First-principles data

## ZnCoSi2O6 (C2/c), at 600 K
r2SCAN+U results
phononic part of the thermal conductivity: 3.3 W/(m·K)
κ_lat without phonon-isotope scattering: 3.3 W/(m·K)
phonon thermal conductivity κph in grains of size 100 nm: 2.8 W/(m·K)
phonon thermal diffusivity: 1.0 mm²/s
CV/V: 3.30 MJ/(m³ K)
anharmonic linewidth/frequency (heat-capacity-weighted, %): 4.4

## CaRhSi3 (I4mm)
r2SCAN results
Drude plasma frequency: 4.38 eV
√⟨v_F²⟩: 5.87 ×10⁵ m/s
λ × ρ0: 15.9 ×10⁻¹⁶ Ω m²
minimum unscreened plasma frequency: 4.19 eV
largest principal value of ωp: 4.75 eV
product of resistivity and electron mean free path along the most favourable axis: 14.1 ×10⁻¹⁶ Ω m²

## RaSbO2At (Cmcm)
r2SCAN+rVV10 results
EFG Vzz (O): 6.71 ×10²¹ V/m²
asymmetry parameter η of the O EFG tensor: 0.69
magnitude of CQ(O): 4.15 MHz
highest nuclear quadrupole resonance frequency of oxygen: 1.16 MHz
EFG Vzz (At): 25.7 ×10²¹ V/m²
asymmetry parameter η of the At EFG tensor: 0.17

## Al₅P₃Se₃ (Pmm2)
r2SCAN results
11 component of the elastic stiffness tensor in Voigt notation: 132 GPa
12 component of the elastic stiffness tensor in Voigt notation: 16.7 GPa
13 component of the elastic stiffness tensor in Voigt notation: 42.7 GPa
22 component of the elastic stiffness tensor in Voigt notation: 121 GPa
23 component of the elastic stiffness tensor in Voigt notation: 40.6 GPa
33 component of the elastic stiffness tensor in Voigt notation: 92.8 GPa